Calculated properties

When PdNiCuSn in No. 47 ([001], [010] shear strain component = +2.4%) is calculated with PBEsol, the lowest Γ-point phonon frequency excluding acoustic modes (imaginary reported as negative) is 114.1 cm^-1.

When KCuS in No. 187 is calculated with LDA, the lowest Γ-point phonon frequency excluding acoustic modes (imaginary reported as negative) is 121.8 cm^-1.